First-principles data

Compound & Space group & Functional & Result \\
\hline
Re-Ag compound Re4Ag & I4/mmm, no. 139 & PBEsol & unit cell volume 149.8 Å³; number of formula units Z 2 \\
Nb2TiSe6 (niobium titanium selenide) & C2/m, no. 12 & rVV10 & unit cell volume (18 atoms) 416.9 Å³ \\
Ru-Ni-Pt compound RuNiPt6 & I4/mmm, no. 139 & PBEsol & unit cell volume 228.4 Å³; number of formula units Z 2 \\
Zr11VO24 (zirconium vanadium oxide) & P1, no. 1 & HSE06 & unit cell volume (36 atoms) 418.0 Å³; volume per atom 11.61 Å³ \\
CuMg30ZnO32 (copper magnesium zinc oxide) & P4/mmm, no. 123 & r²SCAN & unit cell volume (Z = 1) 595.8 Å³; volume per atom 9.310 Å³ \\
SrZnF4 (strontium zinc fluoride) & Cmc21, no. 36 & PBEsol & unit cell volume (24 atoms) 327.5 Å³; volume per atom 13.64 Å³ \\
NiMoB & P4/nbm & PBEsol & unit cell volume 247.6 Å³; number of atoms in the cell 24; volume per atom 10.32 Å³ \\
La-Zn-Ga compound LaZnGa3 & I-4m2, no. 119 & r²SCAN & unit cell volume (Z = 2) 197.8 Å³ \\
Sc-Pd-Ag-In compound Sc4Pd2AgIn & R-3m, no. 166 & PET-OMat-S (machine-learned potential) & unit cell volume (hexagonal axes, 24 atoms) 475.5 Å³; volume per atom 19.81 Å³ \\
TlAlO2 & R32 & r²SCAN & unit cell volume (hexagonal axes, Z = 6) 356.4 Å³ \\
TiWCr2C2 (titanium tungsten chromium carbide) & P4mm, no. 99 & PBEsol & unit cell volume (6 atoms) 63.93 Å³ \\
Cu2SiTe3 & Cc & HSEsol & unit cell volume 608.9 Å³; number of formula units Z 4 \\